Simulation summary

| Crystal | Symmetry | Method | Average volume of lanthanum atoms by Bader partitioning [Å³] | Average volume of zinc atoms by Bader partitioning [Å³] | Average volume of aluminum atoms by Bader partitioning [Å³] |
|---|---|---|---|---|---|
| tetragonal La12ZnAl3 | P4/mmm, tetragonal | r²SCAN | 29.4 | 32.3 | 36.1 |